Simulation summary

HfAlPd6 (P4/mmm) was studied in DFT-r2SCAN, where its conventional cell volume (Z = 2) equals 242.7 Å³. YCo2Ag (P4/mmm, no. 123) was studied in DFT-PBEsol, where its unit cell volume equals 61.13 Å³ and its number of formula units Z equals 1. Sn2GeSiO8 (I-4, no. 82) was studied in SevenNet-l3i5+D3(BJ) (machine-learned potential), where its volume of the unit cell equals 246.1 Å³, its number of formula units Z equals 2 and its volume per atom equals 10.25 Å³. Y2ZrO5 (C2/c, no. 15) was studied in r2SCAN+rVV10, where its unit-cell volume equals 433.6 Å³, its number of atoms in the cell equals 32 and its volume per atom equals 13.55 Å³. IrPd7 (Fm-3m, no. 225) was studied in DFT-r2SCAN, where its volume of the unit cell (Z = 4) equals 472.3 Å³. SmRu2B2 (Fddd, no. 70) was studied in DFT-r2SCAN, where its volume of the conventional unit cell equals 582.4 Å³ and its number of atoms in the cell equals 40. Hg2Mg2STe2Se (Amm2) was studied in DFT-r2SCAN, where its volume of the unit cell (16 atoms) equals 481.2 Å³ and its volume per atom equals 30.08 Å³. In2AsSb (R-3m, no. 166) was studied in DFT-PBE, where its volume of the unit cell (hexagonal axes) equals 316.6 Å³ and its number of atoms in the cell equals 12. Pt2CuAl (Cmmm) was studied in DFT-HSE06, where its volume of the conventional unit cell equals 110.6 Å³ and its number of formula units Z equals 2. MoSe2 (P63/mmc, no. 194) was studied in HSE06+D3, where its volume of the unit cell equals 113.0 Å³ and its number of atoms in the cell equals 6. Li3Ti3Nb5Co8Si8 (Amm2, no. 38) was studied in DFT-r2SCAN, where its unit cell volume equals 718.2 Å³, its number of formula units Z equals 2 and its volume per atom equals 13.30 Å³. Ti4CoRh (P4/mmm, no. 123) was studied in SevenNet-0 (machine-learned potential), where its cell volume equals 89.96 Å³ and its number of formula units Z equals 1. Within EAM (force field), Au2Al (Fmmm, no. 69) is found to have a unit cell volume (Z = 4) of 208.5 Å³. Within r2SCAN+U, Na2PbNpF8 (Pmmm, no. 47) is found to have a unit cell volume (Z = 1) of 178.4 Å³. MnTe (F-43m, no. 216) was studied in r2SCAN+rVV10, where its unit-cell volume (8 atoms) equals 246.8 Å³. WPt8 (I4/mmm) was studied in BEEF-vdW, where its unit cell volume (Z = 2) equals 285.3 Å³. CaVCl5 (C2/c, no. 15) was studied in DFT-PBE, where its volume of the unit cell equals 691.0 Å³ and its number of atoms in the cell equals 28. Y3ScO6 (R-3, no. 148) was studied in r2SCAN+D3(BJ), where its unit cell volume (hexagonal axes) equals 839.2 Å³ and its number of atoms in the cell equals 60. Within DFT-r2SCAN, LiPmF4 (I41/a) is found to have a unit-cell volume of 306.2 Å³ and a number of atoms in the cell of 24. TiSnO (P3m1, no. 156) was studied in rVV10, where its unit cell volume equals 57.59 Å³ and its number of formula units Z equals 1. Within PBEsol+D3(BJ)-ATM, MgHfIrGa (F-43m, no. 216) is found to have a unit cell volume of 249.1 Å³ and a number of formula units Z of 4. Within DFT-r2SCAN, Sc3Rh2Si4 (Pnma, no. 62) is found to have a unit-cell volume (36 atoms) of 586.1 Å³. Within DFT-r2SCAN, In2B3As2Sb3 (Imm2, no. 44) is found to have a volume of the conventional unit cell of 440.4 Å³ and a number of atoms in the cell of 20. ThPS (P4/nmm, no. 129) was studied in r2SCAN+rVV10, where its unit-cell volume (Z = 2) equals 128.3 Å³. Within DFT-PBEsol, NiAl2 (Immm, no. 71) is found to have a unit-cell volume of 78.86 Å³ and a number of formula units Z of 2. Within DFT-r2SCAN, BeP2N4 (I-42d, no. 122) is found to have a conventional cell volume of 238.3 Å³ and a number of formula units Z of 4. Pb2GeO4 (I4/mmm, no. 139) was studied in MS0, where its unit cell volume equals 191.4 Å³ and its number of formula units Z equals 2. Within PBE+U, AgGaVO4 (Imma, no. 74) is found to have a unit cell volume of 337.4 Å³ and a number of atoms in the cell of 28. Within DFT-r2SCAN, Mn4Rh2PdAu (Immm, no. 71) is found to have a volume of the unit cell of 233.3 Å³, a number of atoms in the cell of 16 and a volume per atom of 14.58 Å³. Hf3In4 (P4/mbm, no. 127) was studied in PET-OMAD-S (machine-learned potential), where its volume of the unit cell equals 317.7 Å³, its number of atoms in the cell equals 14 and its volume per atom equals 22.69 Å³. Lu3HfAs4 (Cmmm, no. 65) was studied in DFT-r2SCAN, where its conventional cell volume equals 349.3 Å³ and its number of formula units Z equals 2. FrNaPo (P4/nmm, no. 129) was studied in r2SCAN+rVV10, where its conventional cell volume equals 259.6 Å³ and its number of atoms in the cell equals 6.